According to MACE-MPA-0 (machine-learned potential), Co3Al2 in R-3m, rhombohedral has a unit cell volume (hexagonal axes, Z = 6) of 381.4 Å³. At the r²SCAN level, ordered BaTe0.2Se0.8 in Immm, orthorhombic shows a unit cell volume of 763.4 Å³, a number of atoms in the cell of 20 and a volume per atom of 38.17 Å³. At the PBEsol level, La2AgZn3 in Cm, monoclinic shows a unit cell volume of 262.0 Å³ and a number of atoms in the cell of 12. According to MACE-MPA-0 (machine-learned potential), Cd2Bi in P6_3/mmc, hexagonal has a unit cell volume (Z = 2) of 162.6 Å³. According to SevenNet-0 (machine-learned potential), MoRuCo2 in I4/mmm, tetragonal (remark: doubtful: it relaxed to a cell whose proportions differ from the given one's by over 8%) has a unit cell volume (8 atoms) of 100.5 Å³. At the r²SCAN level, K2NaAu2 in P42/mnm shows a unit cell volume of 615.0 Å³ and a number of formula units Z of 4. According to SevenNet-l3i5+D3(BJ) (machine-learned potential), LuBi3O4Br4 in I4mm, tetragonal has a unit cell volume of 489.9 Å³ and a number of formula units Z of 2. At the r²SCAN level, AgGe2SiAs4 in Fmm2, orthorhombic shows a unit cell volume (Z = 4) of 746.9 Å³. At the r²SCAN level, cubic spinel germanium nitride shows a unit cell volume of 557.8 Å³, a number of atoms in the cell of 56 and a volume per atom of 9.960 Å³. According to PBE, ScCuSi in P-62m has a unit cell volume (Z = 3) of 140.8 Å³ and a volume per atom of 15.65 Å³. According to PBE+D3(BJ), MoSSe in P-6m2, hexagonal has a unit cell volume (6 atoms) of 110.8 Å³ and a volume per atom of 18.46 Å³. At the PBEsol level, ordered Cd0.5Zn0.5O in P3m1, trigonal shows a unit cell volume (16 atoms) of 223.2 Å³ and a volume per atom of 13.95 Å³. At the PW91 level, Al3SbAs2 in I-4m2, tetragonal shows a unit cell volume (Z = 2) of 306.5 Å³. At the PBE level, tetragonal BaNi2As2 in I4/mmm, tetragonal shows a unit cell volume (Z = 2) of 204.6 Å³ and a volume per atom of 20.46 Å³. According to PBEsol, silicon carbide in P6_3/mmc, hexagonal has a unit cell volume (Z = 2) of 33.40 Å³. At the r2SCAN+rVV10 level, Mg2CdSb2 in P-3m1 shows a unit cell volume (Z = 1) of 132.8 Å³. At the PBEsol level, Ti2PtNiGe2 in R3m, rhombohedral shows a unit cell volume (hexagonal axes, 18 atoms) of 287.5 Å³ and a volume per atom of 15.97 Å³. According to MACE-MPA-0 (machine-learned potential), MoPt5 in P-62m, hexagonal has a unit cell volume of 93.81 Å³ and a number of formula units Z of 1. According to PBEsol, Fe5Si in P2/m has a unit cell volume of 63.49 Å³ and a number of formula units Z of 1. According to PBEsol, AgMnO2 in Cmcm has a unit cell volume (Z = 4) of 195.3 Å³. According to r²SCAN, Mn6O in P-31m, trigonal has a unit cell volume (Z = 1) of 69.43 Å³. According to OFR2, YAuSi in P6_3/mmc, hexagonal has a unit cell volume (Z = 2) of 121.3 Å³ and a volume per atom of 20.22 Å³. According to PET-OMAD-S (machine-learned potential), MgAl4 in C2/m, monoclinic has a unit cell volume of 172.6 Å³, a number of atoms in the cell of 10 and a volume per atom of 17.26 Å³. At the HSE06 level, ScPdSi in P-6m2, hexagonal shows a unit cell volume of 99.07 Å³ and a number of atoms in the cell of 6.